First-principles data

BEEF-vdW predicts that Ni5PdIn9 (space group P31m) has a density of states N(E) averaged over approximately EF ± 0.4 eV of 0.336 states/eV per atom.
DFT-r2SCAN gives tetragonal KMnIrP2 (space group I-4m2) a computed electronic band gap Eg with SOC included of 0.00 eV.